| Formula | Space group | Case | Theory | Remark | Result |
|---|---|---|---|---|---|
| C14H10Br2Cu2N4 | C2/c | O on N's site, site 8f at 0.07 0.27 0.09, in equilibrium with the phases into which the crystal would decompose | r²SCAN+rVV10 with HSE06 band edges | further charges may be stable | formation energy with Fermi level at valence band top (charge 0) 2.07 eV |
| ordered Mg0.25Zn0.75Se | I-42m | point defect Li_{Mg}, defect formation energy minimized over growth conditions | r²SCAN with HSE06 band edges | further charges may be stable | formation energy with Fermi level at valence band top (charge +1) 1.07 eV; formation energy with Fermi level at valence band top (charge 0) 0.97 eV; formation energy with Fermi level at valence band top (charge -1) 1.36 eV |
| CuAu-ordered Ga0.5Al0.5N | - | point defect O_{N}, defect formation energy minimized over growth conditions | r²SCAN with HSE06 band edges | further charges may be stable | formation energy with Fermi level at valence band top (charge +1) -1.79 eV; formation energy with Fermi level at valence band top (charge -1) 6.60 eV |
| Y2Te3 | R-3m | point defect Y_{i}, defect formation energy minimized over growth conditions | r²SCAN+rVV10 with HSE06 band edges | further charges may be stable | formation energy with Fermi level at valence band top (charge +3) -1.66 eV; formation energy with Fermi level at valence band top (charge +2) -1.05 eV; formation energy with Fermi level at valence band top (charge +1) -0.06 eV |
| Cu2GaBS4 | I-4 | Si on Ga's site, in the growth that favours it most | r²SCAN with HSE06 band edges | - | formation energy with Fermi level at valence band top (charge +1) -0.15 eV; formation energy with Fermi level at valence band top (charge 0) 2.10 eV; formation energy with Fermi level at valence band top (charge -1) 4.11 eV; formation energy with Fermi level at valence band top (charge -2) 7.14 eV; formation energy with Fermi level at valence band top (charge -3) 9.88 eV |
| ordered Sr0.25Ca0.75Te | Cmmm | point defect V_{Sr}, defect formation energy minimized over growth conditions | r²SCAN+rVV10 with HSE06 band edges | - | formation energy with Fermi level at valence band top (charge +2) 1.52 eV; formation energy with Fermi level at valence band top (charge -1) 2.51 eV; formation energy with Fermi level at valence band top (charge -2) 3.08 eV |
| monoclinic SrNb2O6 | - | point defect Nb_{Sr}, defect formation energy minimized over growth conditions | r²SCAN with HSE06 band edges | further charges may be stable | formation energy with Fermi level at valence band top (charge +2) -5.41 eV |
| MgAl2S4 | R-3m | point defect S_{Al}, defect formation energy minimized over growth conditions | r²SCAN+rVV10 with HSE06 band edges | - | formation energy with Fermi level at valence band top (charge 0) 1.45 eV; formation energy with Fermi level at valence band top (charge -1) 2.60 eV; formation energy with Fermi level at valence band top (charge -2) 4.73 eV; formation energy with Fermi level at valence band top (charge -3) 6.87 eV |
| MgCd2Te3 | Cc | point defect Li_{Cd}, 4a site, fractional coordinates 0.0, 0.42, 0.0, growth limit where the defect forms most readily | r²SCAN+rVV10 with HSE06 band edges | - | formation energy with Fermi level at valence band top (charge +1) 1.27 eV; formation energy with Fermi level at valence band top (charge 0) 1.20 eV; formation energy with Fermi level at valence band top (charge -1) 1.30 eV |
| Ag2SnTe2Se | Cmc2_1 | point defect F_{Se}, defect formation energy minimized over growth conditions | r²SCAN+rVV10 with HSE06 band edges | - | formation energy with Fermi level at valence band top (charge +1) 1.64 eV; formation energy with Fermi level at valence band top (charge -1) 1.43 eV |
| Zn3In2Se6 | R3 | point defect N_{Se}, 3a site, fractional coordinates 0, 0, 0.3, growth limit where the defect forms most readily | r²SCAN+rVV10 with HSE06 band edges | further charges may be stable | formation energy with Fermi level at valence band top (charge +1) 4.02 eV; formation energy with Fermi level at valence band top (charge 0) 3.07 eV; formation energy with Fermi level at valence band top (charge -1) 3.48 eV |
| BaYAgTe3 | Cmcm | point defect Dy_{Y}, defect formation energy minimized over growth conditions | r²SCAN+rVV10 with HSE06 band edges | - | formation energy with Fermi level at valence band top (charge 0) 0.05 eV |
| Y3Ga5O12 | Ia-3d | point defect Ga_{i}, defect formation energy minimized over growth conditions | r²SCAN with HSE06 band edges | - | formation energy with Fermi level at valence band top (charge +3) -6.05 eV; formation energy with Fermi level at valence band top (charge +1) 1.76 eV; formation energy with Fermi level at valence band top (charge 0) 7.08 eV |
| vysotskite (PdS) | P4_2/m | point defect H_{i}, defect formation energy minimized over growth conditions | r²SCAN with HSE06 band edges | - | formation energy with Fermi level at valence band top (charge +1) 0.14 eV; formation energy with Fermi level at valence band top (charge 0) 0.98 eV |
| ScInO3 | R-3 | point defect Cl_{O}, defect formation energy minimized over growth conditions | r²SCAN with HSE06 band edges | - | formation energy with Fermi level at valence band top (charge -1) 8.54 eV |
| InAs | - | point defect V_{As}, defect formation energy minimized over growth conditions | r²SCAN+rVV10 with HSE06 band edges | - | formation energy with Fermi level at valence band top (charge +1) 1.54 eV; formation energy with Fermi level at valence band top (charge 0) 1.97 eV; formation energy with Fermi level at valence band top (charge -1) 2.79 eV |